TlNdS2 (space group R-3m), P on S's site by the study of a defect in HSE06 (on r²SCAN+rVV10's structures) (remark: 4f levels left out) → defect's acceptor level by HSE06, above the valence-band top 0.17 eV, defect's deepest level by HSE06, from the nearer band edge 0.17 eV
monoclinic Bi7 O18 Ta3 (space group C2/m), Zr replacing Bi by the study of a defect in HSE06 (in r²SCAN's lattice) → defect's acceptor level by HSE06, above the valence-band top 2.62 eV, defect's deepest level by HSE06, from the nearer band edge 0.97 eV, Zr's donor level below the conduction-band bottom, by HSE06 0.97 eV